DFT results

Crystal & Symmetry & Method & Remark & Formation energy from the elements [eV per atom] \\
\hline
monoclinic Ag₂BaGeSe₂S₂ & C2, monoclinic & r2SCAN+rVV10 & - & -0.88 \\
hexagonal Ir₃PuB₂ & P6/mmm, hexagonal & r²SCAN & doubtful: it includes the strain energy of another functional's geometry & -0.69 \\
FrFe2Te3 & Cmcm & r2SCAN+rVV10 & - & -0.50 \\
tetragonal WNbO₄ & I4₁md, tetragonal & optB86b-vdW & - & -2.38 \\
hexagonal Ag₃La₅ & P6₃/mcm, hexagonal & r²SCAN & - & -0.16 \\
Nb6PdSn & Cmmm & r²SCAN & - & -0.14 \\
tetragonal Pt₅MgP & P4/mmm, tetragonal & PBEsol & - & -0.61 \\
TlInThCl6 & P-31c & r2SCAN+rVV10 & - & -1.88 \\
cubic caesium selenide & Fm3̄m, cubic & r²SCAN & - & -1.28 \\
Sc2MnZn3 & P63/mmc & r²SCAN & - & -0.34 \\
triclinic MgLiSc₄ & P1̄, triclinic & mBEEF & doubtful: it includes the strain energy of another functional's geometry & 0.02 \\
tetragonal CrCaAs & P4/nmm, tetragonal & r²SCAN & - & -0.83 \\
BaAg2Ge2 & I4/mmm & PBEsol & - & -0.38 \\
rhombohedral SbAs₃P₁₂ & R3m, rhombohedral & rev-vdW-DF2 & - & 0.11 \\
Rb2I3Br & C2/m & PBEsol & - & -1.18 \\
orthorhombic AuCdTi₄ & Pmmn, orthorhombic & PBEsol & - & -0.21 \\
PtSnS & P213 & HSE06 & - & -0.68 \\
orthorhombic Mo₂O₈P & P2₁2₁2₁, orthorhombic & r2SCAN+U & - & -2.10 \\
monoclinic RhMnAs₆ & C2/m, monoclinic & r²SCAN & - & -0.32 \\
monoclinic Ga₂Ca₂Ge & C2/m, monoclinic & r²SCAN & - & -0.54 \\
orthorhombic GaMgFrF₆ & Imma, orthorhombic & r²SCAN & - & -3.31 \\
monoclinic WV₈Ge & P2/m, monoclinic & r²SCAN & - & -0.13 \\
NbPdS2 & P63/mmc & r²SCAN & - & -0.92 \\
orthorhombic Co₄YbCaGe₄ & Cmmm, orthorhombic & MACE-MPA-0 (machine-learned potential) & - & -0.51 \\